First-principles data

According to DFT (r2SCAN), the (101) facet of lithium zinc thiophosphate [I-4, no. 82] has a surface energy σ of 0.33 J m⁻².